Simulation summary

GW (G₀W₀@r2SCAN) run on orthorhombic silver(I) selenate (Ag₂SeO₄) (Fddd, orthorhombic) finished: Z_VBM = 0.76, Z factor at the conduction band edge = 0.82